Compound	Symmetry	Method	Result
Li2AlO2F	No. 194	DFT (r2SCAN)	density 3.17 g/cm³; energy above competing phases 16 meV/atom; cohesive energy 5.24 eV/atom
TiBeSi	No. 129	DFT (r2SCAN)	density 3.74 g/cm³; energy above competing phases 76 meV/atom; cohesive energy 4.90 eV/atom; states at Fermi level 0.27 per eV per atom